Calculated properties

Q: What does SevenNet-0 (machine-learned potential) give for orthorhombic ThTeF<sub>2</sub> (Pmmn, No. 59)?
A: The cell volume V (8 atoms) is 158.4 Å³.

Task: estimate the r²SCAN+rVV10 result for monoclinic LuIn<sub>7</sub>Se<sub>20</sub> (Cm, No. 8).
Answer: cell volume V 1556 Å³, number of atoms in the cell 56 and volume per atom 27.79 Å³

Task: estimate the rMS-RPBEl result for monoclinic GaAl<sub>4</sub>BN<sub>6</sub> (Cm, No. 8).
Answer: cell volume V (24 atoms) 239.1 Å³

Q: What does r²SCAN give for tetragonal Y<sub>8</sub>Bi<sub>7</sub>Te<sub>9</sub> (P-4m2, No. 115)?
A: The cell volume V is 717.8 Å³ and the number of formula units Z is 1.

Q: What does rVV10 give for rhombohedral Sb<sub>4</sub>Te<sub>2</sub>S (R-3m, No. 166)?
A: The cell volume V (hexagonal axes, 21 atoms) is 664.7 Å³ and the volume per atom is 31.65 Å³.

Task: estimate the r²SCAN+rVV10 result for NaCl-type NpSe.
Answer: cell volume V 203.6 Å³ and number of formula units Z 4

Q: What does MS-B86bl give for tetragonal HfTa<sub>2</sub>Al<sub>4</sub> (I4/mmm, No. 139)?
A: The cell volume V (Z = 2) is 242.4 Å³ and the volume per atom is 17.32 Å³.

Task: estimate the PET-MAD-S 1.6 (machine-learned potential) result for orthorhombic YAsTe (Pnma, No. 62).
Answer: cell volume V 306.3 Å³, number of formula units Z 4 and volume per atom 25.52 Å³